Calculated properties

Within r2SCAN+rVV10, monoclinic C12H8N2O4S2 (C2/c) is found to have a mean Bader basin volume (C) of 10.2 Å³, a mean Bader basin volume (H) of 5.8 Å³, a mean Bader basin volume (O) of 16.1 Å³, a mean Bader basin volume (N) of 7.2 Å³ and a mean Bader basin volume (S) of 24.3 Å³.